First-principles data

GaZn2O2N in Cmc2_1, antisite N on the O sublattice (N(O)); r2SCAN with HSE06 band edges; no. of unpaired e⁻ (charge 0): 1; no. of unpaired e⁻ (charge -1): 0.00
Sr3InRhO6 in R-3c, Fe on Rh's site, in the growth that favours it most; r2SCAN with HSE06 band edges; defect formation energy of the +1 charge state for E_F at the valence band edge: -0.48 eV; defect formation energy of the 0 charge state for E_F at the valence band edge: 0.39 eV
NpTlLiCl6 in P-31c; r2SCAN+rVV10 shifted to the HSE06 gap; lowest photon energy with direct absorption coefficient α_dir ≥ 1 μm⁻¹: 3.13 eV; computed absorption onset energy minus bandgap: 0.16 eV; lowest photon energy with direct absorption coefficient α_dir ≥ 10 μm⁻¹: 4.53 eV; direct absorption coefficient at 589 nm: 0.00 per μm; photovoltaic efficiency limit of a 0.5 μm film from direct optical transitions: 2.5 %
zinc-blende GaAs, In–Se defect pair (In(Ga)–Se(As)); HSE06; binding energy E_b for (In(Ga)-Se(As))^• from In(Ga)^× + Se(As)^• (energy released on pairing): 0.09 eV
Eu2Pd3 in Immm; PBEsol; softest optical mode frequency at q = 0 (negative if unstable): 60.90 cm-1
OsY3O7 in C222_1, 189Os Mössbauer resonance; r²SCAN; Os IS (vs. 189Ir source): -0.17 mm/s
Li2InSn in Pmmn; r²SCAN; unscreened plasma energy of the conduction electrons: 5.92 eV; minimum Drude plasma frequency over polarization directions: 4.58 eV; energy of the lowest-lying plasmon: 12.07 eV; −ε′/ε″ (633 nm): 0.60; α_s (opaque sample): 29 %; visible transmittance T_vis at a film thickness of 10 nm: 21 %
MnGeSi2N5 in P-1; r²SCAN; formation energy from the elements: -0.81 eV atom⁻¹
cadmoselite (CdSe), Cd-site Cr (Cr(Cd)); HSE06; 300 K emission peak width (FWHM) for capture of a CBM electron by the +1 charge state: 0.32 eV
KTlCdGeTe4 in I222; r2SCAN+rVV10; C44: 13.4 GPa; C55: 13.5 GPa; C66: 13.1 GPa
Mg2Sn5Se3Te4 in Imm2; PET-OMAD-S (machine-learned potential); softest optical mode frequency at q = 0 (negative if unstable): -95.34 cm-1
Ni3Co5 in I-4m2; r²SCAN; formation energy from the elements: -0.01 eV atom⁻¹
Be2ZnSe3 in I-4m2; r2SCAN+rVV10; computed VBM–CBM gap: 2.00 eV
La3Ba4F17 in P1, La-site Mg (Mg(La)), Wyck. 1a, frac. coords. 0.34 0.21 0.91; r2SCAN with HSE06 band edges; (+/0) thermodynamic transition level below the conduction band edge: 7.91 eV; (0/-) thermodynamic transition level above the valence band edge: 1.00 eV; (0/-) thermodynamic transition level below the conduction band edge: 7.28 eV
ordered TiI1.5Br1.5 in P-62m; r2SCAN+U+rVV10; m_h* (ab plane): 7.9 m0; hole effective mass along the c axis: 1.2 m0
PaPbNa2Cl8 in P2/m; r2SCAN+rVV10 shifted to the HSE06 gap; RI (long-wavelength limit): 1.72; electronic dielectric constant: 2.95; n at 589 nm: 1.74; double refraction at long wavelengths: 0.072; optical birefringence at 589 nm: 0.079; Abbe number (ν_d): 40